Compound, Symmetry, Method, Remark, Magnetic moment [μB per formula unit]
tetragonal Cl4Cs2I2Pt, I4/mmm, GGA-PBE, -, 0.00
monoclinic F6MgMo, C2/m, r2SCAN+D3(BJ)+SOC, other calculations of this phase find no net moment, 2.00
tetragonal As2CoLaPt, I-4m2, optB88-vdW, another spin order may be lower, 1.30
orthorhombic Ba2O4Si, Imm2, HSE06, -, 0.00
tetragonal CsSbZn, P4/nmm, GGA-PBE, -, 0.00
tetragonal CrMn2O6, P4_2/mnm, r²SCAN, the magnetic order is undecided, 0.00
MnFe2, P-3m1, GGA-PBEsol, another spin order may be lower, 5.00
monoclinic CMn2N2O2, C2/m, HSE06, -, 0.00
rhombohedral CoFe2Pd, R3m, BLYP, another spin order may be lower, 7.47
orthorhombic S4SnSr3, Pmmm, r2SCAN+rVV10, -, 0.00
Cr2Ge3O12Sr3 garnet, -, r2SCAN+U, -, 0.00
tetragonal C4HgMgN4S4, I-4, r²SCAN, -, 0.00
cubic CaPd6Y, Fm-3m, r²SCAN, -, 0.00
orthorhombic GaGdNi2, Pnma, r²SCAN, the magnetic order is undecided, 7.22
LaAs2P3, P21/m, r2SCAN+rVV10, -, 0.00
NdB3O6, C2/c, GGA-PBEsol, 4f moments left out, 0.00